We ran r²SCAN+U on the magnesium vanadium oxide MgVO<sub>2</sub> [P4/mmm, #123] and found that its theoretical direct gap E<sub>g</sub>^dir is 2.67 eV.